DFT-LDA gives the P1 Rb1 S3(110) surface (Immm) (d$_{slab}$ = 10.7 Å) a VBM depth below vacuum of 5.17 eV.
rVV10 predicts that a two-dimensional crystal of Hf1 Mo1 Se10 Sn3 (Cm) (1 monolayer) (remark: doubtful) has a VBM depth below vacuum of 5.56 eV.
r2SCAN meta-GGA gives the Al1 Cs3 O3(110) surface (P2$_{1}$/c) (outermost layer Cs, subsurface Cs, O (out of CsO), CsO, Cs, AlO, O, AlO, Cs, O (out of CsO) and CsO, from the bulk band edges) a VBM depth below vacuum of 2.58 eV.
r2SCAN+rVV10 predicts that the rhombohedral antimony telluride(0001) surface has a VBM depth below vacuum of 4.91 eV.
r2SCAN+rVV10 gives the titanium triselenide(100) surface (P2$_{1}$/m) (outermost layer Se, subsurface Ti, from the bulk band edges) a VBM depth below vacuum of 4.76 eV.
HSE06 hybrid DFT predicts that the Bi4 F2 O1 Sr8(101) surface (I4/mmm) (outermost layer a half-occupied layer of SrO, subsurface Sr, from the bulk band edges) has a VBM depth below vacuum of 2.82 eV.
rVV10 predicts that the Cl2 Fr1 I1(11$\bar{2}$0) surface (R$\bar{3}$m) (d$_{slab}$ = 9.5 Å) has a VBM depth below vacuum of 5.87 eV.
r2SCAN meta-GGA gives the Ag20 Ge10 O1 S20(100) surface (P$\bar{1}$) a VBM depth below vacuum of 4.72 eV.
HSE06 hybrid DFT gives the Cu1 In1 Si1 Te4(001) surface (I$\bar{4}$) (outermost layer 2 Te, subsurface CuIn, from the bulk band edges) a VBM depth below vacuum of 5.44 eV.
HSE06 hybrid DFT predicts that the cobalt trifluoride(31$\bar{1}$) surface (C2/c) (outermost layer 2 F, subsurface F, from the bulk band edges) has a VBM depth below vacuum of 11.73 eV.
r2SCAN+rVV10 gives the Pt1 Rb2 Te2(110) surface (Immm) a VBM depth below vacuum of 3.31 eV.
HSE06 hybrid DFT gives the Cu1 K1 Se1(11$\bar{2}$0) surface (P6$_{3}$/mmc) (d$_{slab}$ = 6.2 Å) a VBM depth below vacuum of 4.89 eV.